crystal & symmetry & method & PDOS(E$_{F}$) of strontium 4d orbitals per eV per atom of Sr & PDOS(E$_{F}$) of gold 5d orbitals per eV per atom of Au & PDOS(E$_{F}$) of gallium 4s orbitals per eV per atom of Ga & PDOS(E$_{F}$) of gallium 4p orbitals per eV per atom of Ga & PDOS(E$_{F}$) of germanium 4s orbitals per eV per atom of Ge & PDOS(E$_{F}$) of germanium 4p orbitals per eV per atom of Ge \\
\hline
Sr$_{2}$Au$_{4}$Ga$_{3}$Ge & P-4m2 & r2SCAN meta-GGA & 0.41 & 0.10 & 0.072 & 0.52 & 0.058 & 0.35 \\